AgBaS4V (space group P2_1/m) by r2SCAN+rVV10 shifted to the HSE06 gap -> refractive index n (λ → ∞) 2.69, high-frequency dielectric constant 7.22, refractive index at 589 nm 3.31, static electronic birefringence 0.101, Δn at 589 nm 0.221, threshold energy for direct absorption of 1 per micrometer 2.20 eV
B2MoO6Sr (space group R-3) by r2SCAN+U -> average Bader volume per Sr atom 16.8 Å^3, average Bader volume per Mo atom 10.5 Å^3, average Bader volume per B atom 1.6 Å^3, average Bader volume per O atom 14.5 Å^3
Ba3Fe2InO9 (space group P-3m1) by r2SCAN+U -> formation enthalpy -2.17 eV per atom
CdSO4 (cadmium sulfate) (space group Cmcm), n-type carriers by r2SCAN+SOC -> S at carrier concentration 1e+18 cm⁻³ and T = 900 K -532 μV K⁻¹, S at carrier concentration 1e+19 cm⁻³ and T = 900 K -336 μV K⁻¹, S at carrier concentration 1e+20 cm⁻³ and T = 900 K -154 μV K⁻¹
Ti6MoRh5 (space group Cmmm) by r2SCAN -> free-carrier plasma frequency 4.04 eV, rms electron group velocity at E_F 3.17 ×10⁵ m/s, electrical resistivity times electron MFP 10.3 ×10⁻¹⁶ Ω m², lowest Drude plasma frequency 3.70 eV, Drude plasma energy (maximum over directions) 4.64 eV, product of bulk resistivity and mean free path (ρ_0λ) along the optimal axis 8.09 ×10⁻¹⁶ Ω m²
Cu2La3LuO8 (space group P4mm) by r2SCAN+U -> principal component of the electric field gradient at the lutetium site 14.0 ×10²¹ V/m², η_Q(Lu) 0.00, Lu quadrupolar coupling magnitude 1182 MHz, highest ν_NQR(Lu) 253 MHz
HfTaSTe3 (space group P3m1) by r2SCAN -> mean density of states in a window of roughly ±0.2 eV centred on E_F 0.575 states/eV per atom
ordered ZnIn0.5Ga4.5 (space group I4_1/amd) by r2SCAN -> principal component of the electric field gradient at the zinc site 5.81 ×10²¹ V/m², η_Q(Zn) 0.44, Zn quadrupolar coupling magnitude 17.1 MHz, highest ν_NQR(Zn) 4.97 MHz
K3O8V2Yb (space group P-3m1) by r2SCAN -> principal component of the electric field gradient at the vanadium site -2.71 ×10²¹ V/m², η_Q(V) 0.00, V quadrupolar coupling magnitude 3.41 MHz, highest ν_NQR(V) 0.731 MHz
ZrNiSi (space group Pnma), electrons by HSE06+SOC -> maximum power factor divided by relaxation time at room temperature 11 ×10¹⁰ W/(m K² s), maximum power factor divided by relaxation time at 600 K 28 ×10¹⁰ W/(m K² s), maximum power factor divided by relaxation time at 900 K 38 ×10¹⁰ W/(m K² s)
Ni3Pt4Sb (space group I4/mmm) by r2SCAN -> formation enthalpy -0.15 eV per atom
SiGe (Ge content 18.75%)/Si interface (substrate: Si(110)) by HSE06+SOC -> E_c(Si) - E_c(Si0.8125Ge0.1875) -0.039 eV, E_v(Si0.8125Ge0.1875) - E_v(Si) 0.207 eV, calculated band gap of Si0.8125Ge0.1875 0.955 eV, calculated band gap of Si 1.123 eV